With r²SCAN, we obtain for Cu₂HgSiSe₂S₂ in Fmm2 a shear modulus of 27.0 GPa, a tensile modulus of 71.9 GPa, a Poisson's ratio σ of 0.33, a density ρ of 5.76 g cm⁻³, a bulk modulus of 71.1 GPa and a universal anisotropic index of 0.88. With r²SCAN, we obtain for tetragonal gadolinium niobate (001) (terminated by 2 O over GdNb) a magnetic moment within the atomic spheres of the uppermost Gd atoms of 6.85 μB.